Computed values

Calculations on a disilicon dinitride oxide (110)/calcium metaniobate (010) junction with r2SCAN+rVV10 yield an ideal work of separation (W_sep) of 2.24 J/m², a shortest interatomic distance across the interface of 1.64 Å and an interface dipole Δ of 1.00 eV.
With r²SCAN, we obtain for In3N2P (space group P3m1) a cell volume per atom of 18.6 Å3/atom.